Computed values

D023 TiAl3 in I4/mmm was studied in WC, where its density of states within about 0.4 eV of the Fermi level equals 0.361 states/eV per atom.